Calculated properties

Hf3V2N5 [R-3m] by SevenNet-0 (machine-learned potential) → volume of the conventional unit cell (hexagonal axes) 318.0 Å³, number of atoms in the cell 30
Na2Ag2SeTe [P4mm] by LDA → conventional cell volume (6 atoms) 131.8 Å³